Computed values

We ran r2SCAN+rVV10 on K$_2$(NO$_3$)(N$_3$) (Amm2) and found that its ρ is 2.11 g/cc, its decomposition energy (negative if stable) is 140 meV per atom and its energy of cohesion is 3.94 eV per atom.
We ran r2SCAN+rVV10 on Se$_{0.45}$Te$_{0.4}$Ge$_{0.15}$ glass (remark: a learned potential made the glass) and found that its mass density is 4.90 g/cc.